* ThIr5 (P6/mmm): DFT (r2SCAN) mean Th Bader volume 19.7 Å3, mean Ir Bader volume 17.2 Å3
* CPtV2 (No. 194): DFT (r2SCAN) mean V Bader volume 8.6 Å3, mean Pt Bader volume 19.5 Å3, mean C Bader volume 10.2 Å3
* Li2MnSbSe4 (P2/m): DFT (r2SCAN) mean Li Bader volume 4.0 Å3, mean Mn Bader volume 12.2 Å3, mean Sb Bader volume 19.9 Å3, mean Se Bader volume 32.2 Å3
* Ba2Pd3Sb4Y (No. 115): r2SCAN+rVV10 mean Ba Bader volume 26.8 Å3, mean Y Bader volume 17.2 Å3, mean Pd Bader volume 23.8 Å3, mean Sb Bader volume 30.1 Å3
* Bi3Pt2Te (No. 164): r2SCAN+rVV10 mean Pt Bader volume 23.4 Å3, mean Bi Bader volume 27.8 Å3, mean Te Bader volume 28.4 Å3
* AgPd3Te6 (R3): r2SCAN+rVV10 mean Ag Bader volume 20.1 Å3, mean Pd Bader volume 18.5 Å3, mean Te Bader volume 29.3 Å3
* RbMgPuBr6 (P-31c): r2SCAN+U mean Rb Bader volume 30.4 Å3, mean Mg Bader volume 6.0 Å3, mean Pu Bader volume 21.7 Å3, mean Br Bader volume 42.5 Å3
* Al4GeRh (No. 141): DFT (r2SCAN) mean Rh Bader volume 38.2 Å3, mean Al Bader volume 8.6 Å3, mean Ge Bader volume 32.4 Å3
* I2N2Pb (No. 12): r2SCAN+rVV10 mean Pb Bader volume 26.6 Å3, mean N Bader volume 19.6 Å3, mean I Bader volume 50.5 Å3
* Fe5SnU (No. 62): DFT (r2SCAN) mean U Bader volume 20.7 Å3, mean Fe Bader volume 13.3 Å3, mean Sn Bader volume 20.5 Å3
* La2Au6Si3 (P-62m): DFT (r2SCAN) mean La Bader volume 21.1 Å3, mean Au Bader volume 23.6 Å3, mean Si Bader volume 14.1 Å3
* Ca2ScNi7P3 (I-4m2): DFT (r2SCAN) mean Ca Bader volume 11.9 Å3, mean Sc Bader volume 9.6 Å3, mean Ni Bader volume 13.9 Å3, mean P Bader volume 17.7 Å3